Crystal; Symmetry; Functional; Vibrational free energy at 50 K [meV/atom]; Vibrational free energy at 100 K [meV/atom]; Vibrational free energy at 200 K [meV/atom]; Vibrational free energy at 298 K [meV/atom]; Vibrational free energy at 600 K [meV/atom]; Vibrational free energy at 1000 K [meV/atom]
Ba₄FeRuO₈; Cmmm; r2SCAN+U; 50; 47; 34; 12; -94; -293